Calculated properties

## hexagonal Nb₂RuAg₃ in P6₃/mmc
HSE06 results
bulk modulus: 161 GPa

## monoclinic UTi₃S₈ in C2/m
r2SCAN+rVV10 results
electrons per atom (filled shells, U 6d): 2.7
electrons per atom (filled shells, U 5f): 2.9
band centre from the Fermi level (filled shells, U 5f): -1.28 eV
electrons per atom (filled shells, Ti 3d): 2.6
electrons per atom (filled shells, S 3p): 4.5
band centre from the Fermi level (filled shells, S 3p): -3.28 eV

## rhombohedral K₄Ac₃NpS₈ in R3̄m
r2SCAN+rVV10 results
volume: 29.8 Å³/atom

## cubic HfCoPdAl in F4̄3m
r2SCAN results
largest spin moment within a sphere: 1.59 μB

## tetragonal Ca₂AgGe in P4/mmm
r2SCAN results
permittivity at 633 nm (ε1): -6.8
permittivity at 633 nm (ε2): 12

## orthorhombic CoInPaS₃ in Cmcm
r2SCAN results
mean Bader charge (Co): 0.46 e
mean Bader charge (In): 0.73 e
mean Bader charge (Pa): 2.10 e
mean Bader charge (S): -1.10 e

## monoclinic Cu₈Ge₃ in C2/m
r2SCAN results
volume: 12.6 Å³/atom

## B-type Y₂O₃, (100) face, terminated by O over Y, from the bulk band edges
HSE06 results
surface electron affinity: 0.63 eV
measured: Y2O3 (Ia-3): surface electron affinity = 1.84 eV

## tetragonal CaCd₂F₆ in P4₂/mnm
r2SCAN results
field gradient Vzz (Ca): 2.51 ×10²¹ V/m²
field gradient's asymmetry (Ca): 0.33
quadrupole coupling size (Ca): 2.47 MHz
highest NQR line (Ca): 0.524 MHz
field gradient Vzz (Cd): 5.63 ×10²¹ V/m²
field gradient's asymmetry (Cd): 0.21

## monoclinic TaVO₄ in P2/c
r2SCAN+U results
rms displacement along one axis at 298 K (Ta): 0.056 Å
rms displacement along one axis at 298 K (V): 0.059 Å
rms displacement along one axis at 298 K (O): 0.071 Å

## triclinic Pb₃FeF₉·H₂O in P1̄
r2SCAN+U results
Neel temperature: 2.1 K
mean field temperature: 4.7 K
Curie Weiss temperature: -5.9 K
magnon bandwidth: 0.52 meV

## monoclinic Tl₂S₅ in C2/m
PET-MAD-S 1.6 (machine-learned potential) results
shear modulus (Hill average): 8.89 GPa
Young's modulus (Hill average): 23.76 GPa
Poisson's ratio (Hill average): 0.336
longitudinal speed of sound in a polycrystal: 2.578 km/s
transverse speed of sound in a polycrystal: 1.281 km/s
elastic Debye temperature: 146.5 K

## trigonal RbKCd₂Sb₂ in P3̄m1
r2SCAN results
lowest optical phonon at the zone centre (negative if imaginary): 34.61 cm⁻¹

## luzonite-type In₃GaAs₄ in P4̄3m, tin-on-indium substitution (Sn_{In})
r2SCAN+rVV10 with HSE06 band edges results
transition level above valence band (+1/0): 0.58 eV
transition level below conduction band (+1/0): 0.00 eV

## alpha-BaSn(PO₄)₂, oxygen self-interstitial (Oᵢ), in the growth environment that most promotes this defect
r2SCAN with HSE06 band edges results
formation energy with Fermi level at valence band top (charge +2): 1.69 eV
formation energy with Fermi level at valence band top (charge +1): 1.51 eV
formation energy with Fermi level at valence band top (charge 0): 3.67 eV
formation energy with Fermi level at valence band top (charge -1): 6.82 eV
formation energy with Fermi level at valence band top (charge -2): 10.15 eV

## Ti₂ZnN MAX phase
r2SCAN results
plasma frequency: 3.61 eV
rms Fermi velocity: 3.76 ×10⁵ m/s
resistivity times mean free path: 14.9 ×10⁻¹⁶ Ω m²
lowest plasma frequency: 2.64 eV
highest plasma frequency: 4.01 eV
resistivity times mean free path along best axis: 12.2 ×10⁻¹⁶ Ω m²

## Ni4Rh3 in C2/m
r2SCAN results
bulk modulus: 228 GPa

## monoclinic In₂Sc₃N₅ in C2/m
PBEsol results
elastic Debye temperature: 651.1 K

## tetragonal LaNiRhSbP in P4/nmm, (001) face, terminated by half a layer of La over Sb
r2SCAN results
work function: 2.42 eV

## monoclinic AgVCl₅ in C2/c
r2SCAN+U+rVV10 results
electrons per atom (filled shells, Ag 4d): 9.8
band centre from the valence band top (filled shells, Ag 4d): -2.35 eV
electrons per atom (filled shells, V 3d): 3.4
band centre from the valence band top (filled shells, V 3d): -3.34 eV
electrons per atom (filled shells, Cl 3p): 5.4
band centre from the valence band top (filled shells, Cl 3p): -3.09 eV

## tetragonal ZnSiN₂ in I4̄2d, -1.2% biaxial strain parallel to (001)
r2SCAN results
volume: 10.1 Å³/atom

## tetragonal AgCuCdSiTe₄ in I4̄
r2SCAN+rVV10 and r2SCAN results
mean longitudinal polar phonon: 19 meV

## CoNiCu in P3m1, at 12 GPa
EAM (force field) results
volume: 10.6 Å³/atom

## orthorhombic IrPtGeSi in Pmc2₁
PBEsol results
volume: 15.1 Å³/atom